Simulation summary

HSE06 predicts that cubic Rb$_{2}$NaHgF$_{6}$ (Fm-3m) has a unit cell volume of 697.6 Å³ and a number of atoms in the cell of 40.